DFT results

At the r2SCAN level, pyrochlore Tm2Ru2O7 shows a μ_net without 4f moments of 0.00 μB per formula unit.